Calculated properties

[DFT (r2SCAN)] silver aluminum sulfide in P3m1, no. 156: band gap pressure coefficient = 36.7 meV/GPa, calculated slope of E_g versus the natural logarithm of volume = -3.08 eV, calculated hydrostatic deformation potential of the lowest direct gap (dE/d ln V) = -2.86 eV, bulk modulus (K) = 83.9 GPa
[r2SCAN+rVV10] YbHg(111)/MnPS3(001) interface: closest atomic contact across the interface = 2.76 Å, interface dipole potential = -1.52 eV
[MPB, on r2SCAN with the gap of HSE06] ScIrS3 in R-3, no. 148: smallest centre-to-centre separation of a waveguide pair at λ = 1310 nm = 856 nm
[DFT-PBEsol] Sc3C2 in R-3c, no. 167: formation enthalpy = -0.5 eV/atom
[DFT (r2SCAN)] TiPt9In2 in P4/mmm, no. 123: reflectance dip wavelength = 410 nm, reflectance at the dip = 59 %
[GFN1-xTB (tight binding)] TiSnPt2S8 in C2/m, no. 12, +1.6% [001] uniaxial strain, lateral dimensions fixed (remark: doubtful): electron effective mass = 1.78 m₀
[r2SCAN+rVV10] In2VTe4 in P-3m1: lattice vibrational free energy at 50 K = 21 meV atom⁻¹, lattice vibrational free energy at 100 K = 14 meV atom⁻¹, lattice vibrational free energy at 200 K = -14 meV atom⁻¹, lattice vibrational free energy at 298 K = -53 meV atom⁻¹, lattice vibrational free energy at 600 K = -217 meV atom⁻¹, lattice vibrational free energy at 1000 K = -495 meV atom⁻¹
[DFT (r2SCAN)] Nb2RhPd in P4/mmm, no. 123: product of resistivity and electron mean free path along the least favourable axis = 7.51 ×10⁻¹⁶ Ω m²
[r2SCAN+rVV10] La2SiBr2 in P-3m1, no. 164: ab-plane effective electron mass = 0.29 m₀, electron m* (∥ c) = 1.0 m₀
[DFT-PBEsol] Pb3HgTe4 in Cmmm, no. 65: lowest optical-branch frequency at the BZ center (negative for an imaginary mode) = 15.03 cm-1
[r2SCAN+rVV10] AgAu2Te4 in I41/a, no. 88: Fermi-level DOS projected onto Ag 4d orbitals (per eV per Ag atom) = 0.23, Fermi-level DOS projected onto Au 5d orbitals (per eV per Au atom) = 0.057, Fermi-level DOS projected onto Te 5s orbitals (per eV per Te atom) = 0.009, Fermi-level DOS projected onto Te 5p orbitals (per eV per Te atom) = 0.58
[hybrid DFT (HSE06)] MgGa2GeN4 in Pmm2, no. 25: average volume per atom = 12 Å3/atom